Computed values

cubic indium arsenide (space group F-43m, no. 216)
functional: r2SCAN+rVV10, at 300 K with vibrations
cell volume V (Z = 4): 226.3 Å³
volume per atom: 28.29 Å³

Ba2Ca2SnTe5 (space group C2, no. 5)
functional: hybrid DFT (HSE06)
cell volume V: 748.0 Å³
number of formula units Z: 2

hexagonal InGaO3 (space group P63/mmc)
functional: SevenNet-l3i5 (machine-learned potential)
cell volume V: 119.9 Å³
number of atoms in the cell: 10

manganese gallate (MnGa2O4) (space group Fd-3m, no. 227)
functional: DFT (PBEsol)
remark: not the ground state
cell volume V: 601.9 Å³
number of atoms in the cell: 56
volume per atom: 10.75 Å³

WMo2SSe5 (space group Cm, no. 8)
functional: HSE06+D3
cell volume V: 356.8 Å³
number of formula units Z: 2

AgGeSiP3 (space group P1, no. 1)
functional: HISS
cell volume V: 119.1 Å³
number of formula units Z: 1

aluminum monoxycarbide (Al2CO) (space group R-3m, no. 166)
functional: DFT (r2SCAN)
cell volume V (hexagonal axes): 237.6 Å³
number of formula units Z: 6
volume per atom: 9.900 Å³

AgZn3 (space group P-6m2, no. 187)
functional: DFT (r2SCAN)
cell volume V: 59.96 Å³
number of formula units Z: 1

ZrSiSe4 (space group I4_1/amd, no. 141)
functional: DFT (PBEsol)
cell volume V: 587.1 Å³
number of atoms in the cell: 24

PZT 50/50 (Pb2ZrTiO6) (space group I4mm, no. 107)
functional: MACE-MPA-0 (machine-learned potential)
cell volume V: 283.5 Å³
number of atoms in the cell: 20

In3BN4 (space group Cmc2_1, no. 36)
functional: DFT-LDA
cell volume V (32 atoms): 389.2 Å³

cubic Laves phase TiCo2
functional: DFT-LDA
cell volume V: 272.9 Å³
number of formula units Z: 8

K2TaRuO6 (space group Fm-3m, no. 225)
functional: TPSS
remark: doubtful
cell volume V (40 atoms): 499.0 Å³

Ti3C2 MXene (space group P6_3/mmc, no. 194)
functional: DFT (PBEsol)
cell volume V (10 atoms): 120.2 Å³

titanium orthosilicate (TiSiO4) (space group I-4, no. 82)
functional: DFT (r2SCAN)
cell volume V: 246.0 Å³
number of atoms in the cell: 12

ZrWC2 (space group P-6m2, no. 187)
functional: DFT (PBEsol)
cell volume V: 46.22 Å³
number of atoms in the cell: 4
volume per atom: 11.56 Å³